DFT results

Calculations on La2RhIr3Sn4 (space group P-4m2, no. 115) with DFT (r2SCAN) yield an Ir 5d electron count per atom (filled states) of 8.2, a centroid of the occupied Ir 5d PDOS (EF = 0) of -2.55 eV, a Sn 5s electron count per atom (filled states) of 1.3, a centroid of the occupied Sn 5s PDOS (EF = 0) of -8.00 eV, a Sn 5p electron count per atom (filled states) of 2.6 and a centroid of the occupied Sn 5p PDOS (EF = 0) of -3.37 eV. Calculations on AlGeTaO6 (space group P42nm, no. 102) with r²SCAN+rVV10 yield a density of 7.02 g/cm3, an energy above the convex hull of competing phases of 39 meV/atom and an E_coh per atom of 6.47 eV/atom. Calculations on Sc4In2O (space group I4/mmm) with DFT (r2SCAN) yield a D(EF) of 0.19 per eV per atom. With DFT (r2SCAN), we obtain for the (10-12) face of LaAuSn (space group P63mc, no. 186) (half a layer of Au termination above Sn) a work function of 3.9 eV. Calculations on a vacant sulfur site in MgBeS2 (space group I-42d, no. 122) with the study of a defect in DD-RSH-CAM (with r²SCAN's lattice and size correction) yield a DD-RSH-CAM acceptor ionisation energy of the defect, measured from the valence band edge of 4.93 eV, a depth of the deepest CTL from the closest band edge (DD-RSH-CAM functional) of 2.24 eV and a donor ionization energy of the anion vacancy relative to the conduction band edge from DD-RSH-CAM of 1.97 eV. With r²SCAN+rVV10, we obtain for cubic VH2(110) on top of orthorhombic FeAl3Si2(001) a work of separation per unit area of 3.01 J/m2, a d_min (film–substrate) of 1.76 angstrom and a work function difference (VH2 minus FeAl3Si2) of -0.776 eV. With DFT (r2SCAN), we obtain for Sc12AgIn3 (space group P4/mmm, no. 123) an average partial charge on scandium by Bader partitioning of 0.88 e, an average partial charge on silver by Bader partitioning of -2.64 e and an average partial charge on indium by Bader partitioning of -2.44 e. Calculations on Y3Au2 (space group P4/mbm, no. 127) with DFT (r2SCAN) yield an ε1 at 633 nm of -9.8 and a dielectric loss factor ε″ at 633 nm wavelength of 14. Calculations on InCrO3 (space group R3c, no. 161) with DFT (r2SCAN) yield a density of 6.50 g/cm3, an energy above the convex hull of competing phases of 50 meV/atom and an E_coh per atom of 4.97 eV/atom. Calculations on chalcopyrite CdSnAs2 (space group I-42d) (-1.5% biaxial strain in the (100) plane, other dimensions held) with DFT (r2SCAN) yield a softest optical mode frequency at q = 0 (negative if unstable) of 40.16 1/cm. With SevenNet-0 (machine-learned potential), we obtain for Sc2ZnGeO6 (space group R-3, no. 148) a B0 of 139 GPa. Calculations on ordered Pd2Sb0.5P0.5 (space group Cmc21, no. 36) with DFT (r2SCAN) yield a worst-axis resistivity scaling figure of merit ρ0 × λ of 23.6 ×10⁻¹⁶ Ω m².